First-principles data

orthorhombic BaPbSn2O6 [No. 25] was studied in DD-PBE0, where its calculated largest spacing between adjacent energy levels near the Fermi level equals 3.065 eV and its calculated E_gap (HOMO-LUMO) equals 3.065 eV.
The (101) surface of Cs2Li2GeO4 [P-1] was studied in r2SCAN, where its surface ionization potential equals 3.80 eV.
rhombohedral TbBe3P3 [No. 148] was studied in r2SCAN, where its in-plane (ab) electron effective mass equals 0.34 mₑ and its m_e* along c equals 0.90 mₑ.
HoMo6Se8 [R-3] was studied in r2SCAN (remark: metallic, and in good metals electrons carry most of the heat), where its K/μ equals 2.07, its speed of longitudinal sound waves equals 4.24 km s⁻¹, its transverse sound velocity equals 2.30 km s⁻¹, its Debye-averaged speed of sound equals 2.57 km s⁻¹, its Debye characteristic temperature equals 279 K and its amorphous limit of the lattice thermal conductivity equals 0.66 W/m·K.
rhombohedral RbTaI6 [No. 166] was studied in AM05, where its calculated bandgap energy equals 1.08 eV.
Hf3ZrS2 [P-3m1] was studied in HSE06, where its mean atomic volume equals 19.5 Å³ per atom.
Within r2SCAN, rhombohedral InGaAsSb [No. 160] (remark: without LO-TO splitting) is found to have a highest Γ-point phonon frequency of 221 cm^-1.
Within r2SCAN, tetragonal SrLa2In9 [No. 123] (remark: metallic, and in good metals electrons carry most of the heat) is found to have a K/μ of 1.74, a speed of longitudinal sound waves of 3.47 km s⁻¹, a transverse sound velocity of 1.98 km s⁻¹, a Debye-averaged speed of sound of 2.20 km s⁻¹, a Debye characteristic temperature of 217 K and an amorphous limit of the lattice thermal conductivity of 0.46 W/m·K.
W2Mo8Cr [C2/m] was studied in r2SCAN, where its elastic tensor component C46 equals 1.2 GPa.
Within HSE06 + SOC, holes in Sn(AsO4)F [Pnma] is found to have a thermoelectric power at 600 K and a carrier density of 1e+18 cm⁻³ of 756 uV/K, a thermoelectric power at 600 K and a carrier density of 1e+19 cm⁻³ of 558 uV/K, a thermoelectric power at 600 K and a carrier density of 1e+20 cm⁻³ of 361 uV/K and a thermoelectric power at 600 K and a carrier density of 1e+21 cm⁻³ of 172 uV/K.
A neutral Sc vacancy in orthorhombic ScCr6Ge6 [No. 38] (in the scandium-rich limit) was studied in r2SCAN, where its defect formation energy equals 2.96 eV.
rhombohedral Cs4Ce3USe8 [No. 166] was studied in r2SCAN+rVV10, where its Ce magnetic moment equals 1.03 μ_B and its U magnetic moment equals 2.70 μ_B.